Calculated properties

* Ti3Os2Bi2 (I4/mmm, No. 139): r2SCAN shear elastic modulus 34 GPa, elastic modulus (E) 86 GPa
* NiInTiS3 (P21/m, No. 11): r2SCAN shear elastic modulus 23.8 GPa, elastic modulus (E) 58.5 GPa, Poisson's ratio 0.23, density ρ 4.51 g cm⁻³, bulk modulus 31.9 GPa, universal anisotropy factor AU 1.7
* Pd9AuAl2 (P4/mmm, No. 123): r2SCAN shear elastic modulus 44.5 GPa, elastic modulus (E) 123 GPa, Poisson's ratio 0.39, density ρ 11.3 g cm⁻³, bulk modulus 180 GPa, universal anisotropy factor AU 2.2
* Cu2SiS3 (Imm2, No. 44): r2SCAN shear elastic modulus 38.3 GPa, elastic modulus (E) 101 GPa, Poisson's ratio 0.31, density ρ 3.99 g cm⁻³, bulk modulus 88.8 GPa, universal anisotropy factor AU 0.80 [measured: Cu2SiS3 (wurtzite, P63mc): density = 3.81 g/cm³ (high-temperature modification)]
* Ag2In2GeS6 (Cc): r2SCAN shear elastic modulus 17.3 GPa, elastic modulus (E) 44.8 GPa, Poisson's ratio 0.30, density ρ 4.54 g cm⁻³, bulk modulus 36.6 GPa, universal anisotropy factor AU 0.32 [measured: density = 4.6604 g/cm³ (monoclinic, calculated from X-ray cell, X-ray diffraction)]
* Ca2Ir2InGe3 (Cm, No. 8): r2SCAN shear elastic modulus 41.0 GPa, elastic modulus (E) 105 GPa, Poisson's ratio 0.28, density ρ 8.40 g cm⁻³, bulk modulus 72.9 GPa, universal anisotropy factor AU 1.0
* LuIr3Ge2 (Imma, No. 74): LDA shear elastic modulus 87 GPa, elastic modulus (E) 230 GPa
* Ir4ZnAl3 (Pmmm, No. 47): r2SCAN shear elastic modulus 133 GPa, elastic modulus (E) 339 GPa, Poisson's ratio 0.27, density ρ 14.2 g cm⁻³, bulk modulus 247 GPa, universal anisotropy factor AU 0.04
* LaYNi4Sn2 (P-6m2, No. 187): r2SCAN shear elastic modulus 37.9 GPa, elastic modulus (E) 98.5 GPa, Poisson's ratio 0.30, density ρ 7.71 g cm⁻³, bulk modulus 71.9 GPa, universal anisotropy factor AU 0.66
* patrónite (vanadium tetrasulphide): r²SCAN+rVV10 shear elastic modulus 11.2 GPa, elastic modulus (E) 28.7 GPa, Poisson's ratio 0.29, density ρ 2.83 g cm⁻³, bulk modulus 18.4 GPa, universal anisotropy factor AU 4.8 [measured: density = 2.82 g/cm³ (patronite)]
* La2CoSnO6 (P21/c, No. 14): r²SCAN+U shear elastic modulus 63.6 GPa, elastic modulus (E) 168 GPa, Poisson's ratio 0.32, density ρ 6.97 g cm⁻³, bulk modulus 156 GPa, universal anisotropy factor AU 0.15
* YPdSn2 (P4/nmm): r2SCAN shear elastic modulus 28.6 GPa, elastic modulus (E) 77.4 GPa, Poisson's ratio 0.35, density ρ 7.67 g cm⁻³, bulk modulus 84.9 GPa, universal anisotropy factor AU 1.5
* Sc4RhZn3 (Pmmm): r2SCAN shear elastic modulus 47.1 GPa, elastic modulus (E) 121 GPa, Poisson's ratio 0.28, density ρ 5.53 g cm⁻³, bulk modulus 93.6 GPa, universal anisotropy factor AU 1.3
* Li2Sc2HfC2O2 (R-3m, No. 166): r2SCAN shear elastic modulus 119 GPa, elastic modulus (E) 284 GPa
* Ca3Ni3Zn (Cmcm, No. 63): r2SCAN shear elastic modulus 28.2 GPa, elastic modulus (E) 73.2 GPa, Poisson's ratio 0.30, density ρ 4.36 g cm⁻³, bulk modulus 59.2 GPa, universal anisotropy factor AU 0.09